| formula | space group | method | result |
|---|---|---|---|
| trigonal KTi7C26S14 | P3 | r2SCAN+rVV10 | interlayer slip barrier per unit area 0.04 meV/Å^2; barrier height for layer gliding (at the higher-barrier gap where there are two) 0.04 meV/Å^2 |
| monoclinic CuVO(SeO3)2 | P2_1/c | r2SCAN+U+rVV10 | interlayer slip barrier per unit area 10.94 meV/Å^2 |
| trigonal NbSeS | P-3m1 | r2SCAN+rVV10 | interlayer slip barrier per unit area 1.85 meV/Å^2; barrier height for layer gliding (at the higher-barrier gap where there are two) 2.78 meV/Å^2 |
| rhombohedral Si3Te4 | R-3m | r2SCAN+rVV10 | interlayer slip barrier per unit area 2.46 meV/Å^2; barrier height for layer gliding (at the higher-barrier gap where there are two) 2.46 meV/Å^2 |
| monoclinic VF4 | C2/c | r2SCAN+U+rVV10 | interlayer slip barrier per unit area 1.08 meV/Å^2; barrier height for layer gliding (at the higher-barrier gap where there are two) 1.08 meV/Å^2 |
| rhombohedral Pm4C2O | R-3m | rev-vdW-DF2 | interlayer slip barrier per unit area 2.10 meV/Å^2; barrier height for layer gliding (at the higher-barrier gap where there are two) 2.10 meV/Å^2 |
| Na2C12(BH4) | P3m1 | r2SCAN+rVV10 | interlayer slip barrier per unit area 2.19 meV/Å^2; barrier height for layer gliding (at the higher-barrier gap where there are two) 2.19 meV/Å^2 |